DFT results

LuGaN2 (space group Pna21) / HSE / volume 14 Å3/atom